At the r2SCAN+SOC level, rhombohedral barium hexafluorotitanate [#166] shows a unit cell volume (hexagonal axes) of 343.2 Å³ and a number of formula units Z of 3.

According to HSE06, cubic caesium borohydride [#216] has a unit cell volume (Z = 4) of 402.2 Å³.